Calculated properties

La3ZrSb5 (P6_3/mcm, hexagonal); PBEsol, harmonic; upper bound over lower bound of the lowest phononic bandgap from DFT-PBEsol (taken as 1 without a gap) 1; PBEsol zero-point energy 21.0 meV/atom; phonon entropy at 298 K calculated with the PBEsol functional 378.9 J/(mol K)